DFT results

Calculations on AlZn3Sr2 [P-6m2, hexagonal] with SG4 yield a conventional cell volume of 148.3 Å³, a number of atoms in the cell of 6 and a volume per atom of 24.72 Å³.

With DFT-PBEsol, we obtain for Ni2CoSi3 [P21/m, monoclinic] a conventional cell volume (12 atoms) of 134.2 Å³ and a volume per atom of 11.18 Å³.

With DFT (r2SCAN), we obtain for Pb4SeTe3 [P4/mmm, tetragonal] a conventional cell volume of 268.9 Å³ and a number of formula units Z of 1.

Calculations on Pt3WS8 [P-3m1, trigonal] with GFN1-xTB (tight binding) (remark: doubtful: it relaxed to a cell whose proportions differ from the given one's by over 8%) yield a conventional cell volume of 198.7 Å³, a number of atoms in the cell of 12 and a volume per atom of 16.56 Å³.